{"compound": "Cs2Rb(CO3)2", "space_group": "C2/m", "method": "DFT-r2SCAN", "closest C–O contact distance [Å]": 1.28, "closest Rb–O contact distance [Å]": 2.82, "closest Cs–O contact distance [Å]": 3.18}
{"compound": "Cs2(AsF6)Cl", "space_group": "R-3m", "method": "DFT-r2SCAN", "mean Bader basin volume V_Bader of Cs [Å3]": 38.5, "mean Bader basin volume V_Bader of As [Å3]": 5.0, "mean Bader basin volume V_Bader of Cl [Å3]": 42.1, "mean Bader basin volume V_Bader of F [Å3]": 15.4}
{"compound": "Sc8PtAg2", "space_group": "C2/m", "method": "DFT-r2SCAN", "elastic stiffness constant C11 [GPa]": 122, "elastic stiffness constant C12 [GPa]": 45.3, "elastic stiffness constant C13 [GPa]": 57.9, "elastic stiffness constant C22 [GPa]": 130, "elastic stiffness constant C23 [GPa]": 53.7, "elastic stiffness constant C33 [GPa]": 131}
{"compound": "Ba2LaUO6", "space_group": "I4/m", "method": "r2SCAN+U shifted to the HSE06 gap", "ordinary refractive index at 589 nm": 2.01, "nc(589 nm)": 2.05}